First-principles data

Calculations on D03-ordered triiron aluminide with r2SCAN+D4 yield a unit-cell volume (16 atoms) of 191.8 Å³. With DFT (PBEsol), we obtain for B7AlN4P4 (P3m1) a unit-cell volume (Z = 1) of 149.4 Å³. Calculations on SbP3 (P1) with rVV10 yield a unit-cell volume of 91.86 Å³, a number of formula units Z of 1 and a volume per atom of 22.96 Å³. Calculations on rubidium hexaboride (Pm-3m, No. 221) with r2SCAN meta-GGA yield a unit-cell volume (Z = 1) of 77.42 Å³ and a volume per atom of 11.06 Å³. Calculations on Ag8Al (I4/mmm) with r2SCAN+rVV10 yield a unit-cell volume of 300.8 Å³ and a number of formula units Z of 2. Calculations on Al₂TaC₂ (Immm, No. 71) with r2SCAN-L yield a unit-cell volume of 118.4 Å³ and a number of formula units Z of 2. Calculations on RhGeP (Pmn2₁, No. 31) with r2SCAN meta-GGA yield a unit-cell volume of 94.56 Å³, a number of formula units Z of 2 and a volume per atom of 15.76 Å³. With HSE06 hybrid DFT, we obtain for CdMg₃O₄ (R-3m, No. 166) a unit-cell volume (hexagonal axes) of 245.0 Å³ and a number of atoms in the cell of 24. Calculations on SrLaAuGa (F-43m) with HSE06 hybrid DFT yield a unit-cell volume of 445.8 Å³ and a number of atoms in the cell of 16. Calculations on Zr₅Al₃S (P6₃/mcm, No. 193) with r2SCAN meta-GGA yield a unit-cell volume (18 atoms) of 356.8 Å³. With r2SCAN+rVV10, we obtain for Sc₄GeTe₃ (R3m, No. 160) a unit-cell volume (hexagonal axes) of 580.8 Å³, a number of atoms in the cell of 24 and a volume per atom of 24.20 Å³. With r2SCAN+rVV10, we obtain for CuTh₂Te₆ (Pm, No. 6) a unit-cell volume of 286.2 Å³ and a number of formula units Z of 1. Calculations on Ca₃MgC (Pm-3m, No. 221) with PET-MAD-S 1.6 (machine-learned potential) yield a unit-cell volume (Z = 1) of 137.5 Å³. With PET-MAD-S 1.6 (machine-learned potential), we obtain for Li₆SbBi (P-6m2, No. 187) a unit-cell volume (8 atoms) of 162.0 Å³. With PBE+U, we obtain for CaCo₃Ge₄O₁₂ (C2, No. 5) a unit-cell volume (40 atoms) of 483.6 Å³ and a volume per atom of 12.09 Å³. With DFT (PBEsol), we obtain for Zr₂Mo (Fmmm, No. 69) a unit-cell volume (Z = 4) of 233.2 Å³ and a volume per atom of 19.43 Å³. With r2SCAN+U+rVV10, we obtain for NaCuPuCl6 (P-31c) a unit-cell volume of 444.2 Å³ and a number of atoms in the cell of 18. Calculations on Cs2TaNbO6 (R3m) with r2SCAN meta-GGA yield a unit-cell volume (hexagonal axes, 30 atoms) of 452.7 Å³. With DFT-LDA, we obtain for Hf₄CdC₂As (P-6m2, No. 187) a unit-cell volume of 127.3 Å³, a number of atoms in the cell of 8 and a volume per atom of 15.91 Å³. With DFT (PBEsol), we obtain for ZrNb₄TaGe₄ (P4/m, No. 83) a unit-cell volume of 167.1 Å³ and a number of atoms in the cell of 10. With DFT (PBE), we obtain for zincblende copper monochloride a unit-cell volume of 161.0 Å³ and a number of formula units Z of 4. With HSEsol, we obtain for BaPdZn₃ (Pm-3m, No. 221) a unit-cell volume (Z = 1) of 114.9 Å³. With r2SCAN meta-GGA, we obtain for tetragonal rhenium disilicide a unit-cell volume (6 atoms) of 78.30 Å³. Calculations on Pd₂CuAgSn₈ (I4/mmm, No. 139) with rev-vdW-DF2 yield a unit-cell volume of 595.1 Å³ and a number of formula units Z of 2. With r2SCAN meta-GGA, we obtain for Hf₁₅Ge₁₆Bi (Cm, No. 8) a unit-cell volume of 1192 Å³ and a number of atoms in the cell of 64. With DFT (PBE), we obtain for MgCdTe₂ (P3m1, No. 156) a unit-cell volume of 141.5 Å³ and a number of formula units Z of 1. With BLYP, we obtain for TbVO4 (I41/amd) a unit-cell volume of 339.8 Å³ and a number of atoms in the cell of 24. Calculations on LaPt3Al2 (P6/mmm) with HSE06 hybrid DFT yield a unit-cell volume of 108.4 Å³ and a number of atoms in the cell of 6. Calculations on CaLaIrGa (Amm2) with r2SCAN meta-GGA yield a unit-cell volume (Z = 2) of 199.0 Å³ and a volume per atom of 24.87 Å³. With r2SCAN+rVV10, we obtain for lithium indate (Fd-3m, No. 227) a unit-cell volume (Z = 16) of 697.6 Å³. Calculations on C6H10Cl4N4Pd (P-1) with r2SCAN+D3(BJ) yield a unit-cell volume (25 atoms) of 306.5 Å³ and a volume per atom of 12.26 Å³. With r2SCAN+rVV10, we obtain for Li₁₂InAl₃Sb₈ (P-4, No. 81) a unit-cell volume of 543.6 Å³, a number of formula units Z of 1 and a volume per atom of 22.65 Å³.